Calculated properties

According to HSE06, on the structure from r²SCAN, of the electrons alone, at long wavelengths, TiCdO3 (R3c) has an optical birefringence from the HSE06 hybrid functional of 0.148 and a n (HSE06) of 2.268.